Simulation summary

1. Na3LaSb2 [P21/m]: r2SCAN+rVV10 atomic volume 29.9 Å³/atom